DFT results

Ca2In (P63/mmc) by r2SCAN => absorptive part of the interband relative permittivity at 3 eV 5.5, absorptive part of the interband relative permittivity at 5 eV 3.8
Ti3MoZn (No. 63) by r2SCAN => reflectivity for light of wavelength 450 nm 57 %, reflectivity for light of wavelength 550 nm 60 %, reflectivity for light of wavelength 633 nm 62 %, reflectivity for light of wavelength 650 nm 62 %
Nb2PdSi2 (No. 71), -0.75% strain applied along the [100] axis by r2SCAN-L => N(E) within ~0.2 eV of E_F 0.341 states/eV per atom, energy relative to the unstrained structure 0.606 meV per atom, tension-positive uniaxial stress -1.591 GPa
BaGaN (No. 8) by HSE06 => magnitude of the largest N magnetic moment within atomic spheres 0.26 μB
Cu3HfTe4 (No. 215) by r2SCAN+rVV10 => bare conduction-electron plasma energy E_p 2.55 eV, energy of the lowest-lying plasmon 16.10 eV, percentage of solar radiation absorbed by an opaque slab 71 %, fraction of daylight transmitted by a 10-nm-thick film 69 %, ⟨ε_2^inter⟩ (800–2500 nm) 3.7
amorphous ZrSiO4, Nb on Zr's site by HSE06 (remark: this method failed its lab check; a learned potential made the glass) => CTL standard deviation across sites, (+1/0), relative to E_VBM 0.50 eV, CTL standard deviation across sites, (0/-1), relative to E_VBM 0.34 eV
Tl2CuCrBr6 (No. 225) by r2SCAN+U+rVV10 shifted to the HSE06 gap => static refractive index n(0) 2.59, electronic part of the relative permittivity (ε_el) 6.71, refractive index at a wavelength of 589 nm 5.44, threshold energy for direct absorption of 1 per micrometer 2.03 eV, computed energy difference ΔE (absorption onset minus band gap) 0.47 eV, threshold energy for direct absorption of 10 per micrometer 2.05 eV
Bi3S3O2 (No. 139), +2.4% (001) biaxial strain, out-of-plane dimension fixed by DSH => computed smallest direct gap 0.904 eV